Computed values

Co2NiAg (P4/mmm, No. 123) by PBEsol+DMFT -> largest lasting moment of a d shell in the paramagnet 1.576 μB, largest instantaneous moment of a d shell 1.843 μB
LiHg2TlS4 (I-42m, No. 121) by DFT (r2SCAN) -> energy of formation -0.51 eV per atom